compound  space group  case  functional  remark  result
CaBSi  P-6m2  -  LDA  -  DOS within ~0.2 eV of E_F 0.333 states/eV per atom; average electron speed at the Fermi level 6.049 10⁵ m/s
amorphous Si65H35 (2.146 g/cc)  -  -  r2SCAN+rVV10  a learned potential made the glass  hydrostatic pressure 5.4 GPa
intermetallic TiCoNi2Al2  -  thin film exposing the (010) face, film thickness ~12 Å, plane indexed on the ordered lattice, Cu replacing the outermost Al atoms  GGA-PBEsol  -  DOS within ~0.2 eV of E_F 0.673 states/eV per atom
Li2CoGeO4  Pc  -  r2SCAN+U  -  max. atomic moment 2.50 μB; J_s 0.00 T; E(lowest non-FM order) − E(FM) -2 meV per magnetic atom
Ru(0001) on LaPO4(001) (monazite structure)  -  -  r2SCAN+rVV10 with HSE06 band edges  -  n-type Schottky barrier height 3.22 eV
Ni4PdPt  Pmmm  -  r²SCAN  -  unscreened plasma energy of the conduction electrons 6.26 eV; lowest principal unscreened plasma frequency 5.81 eV; plasmonic quality factor −ε_1/ε_2 at 633 nm 0.73; α_s (opaque sample) 26 %; light transmittance τ_v of a 10 nm layer 20 %; energy width ΔE of the hyperbolic window 0.00 eV
intermetallic GdIn3  Pm-3m  -  r²SCAN  -  450 nm reflectance 66 %; 550 nm reflectance 69 %; 633 nm reflectance 71 %; 650 nm reflectance 72 %
1L-SiH/1L-SnS2  -  -  r2SCAN+rVV10  unreliable, as it has next to no gap  binding energy between the layers 8.05 meV/Å^2; interlayer distance 2.77 angstrom; interface dipole -0.00640 eV